Calculated properties

α-Al4SiC4 / derived from diffusion Monte Carlo on cohesion (with LDA's fixed nodes) and from the RPA on formation and cohesion (on r2SCAN's orbitals) / RPA underestimation of the cohesive energy: 0.30 eV per atom
monoclinic Ca5Si2N6 (No. 15) / derived from diffusion Monte Carlo on cohesion (with LDA's fixed nodes) and from the RPA on formation and cohesion (on r2SCAN's orbitals) / RPA underestimation of the cohesive energy: 0.24 eV per atom